* Ga2SeTe2 (space group Cm): HSE06 conventional cell volume 303.3 Å³, number of atoms in the cell 10
* Mg2P4SiSn (space group I-4): r2SCAN+rVV10 volume of the unit cell 363.5 Å³, number of atoms in the cell 16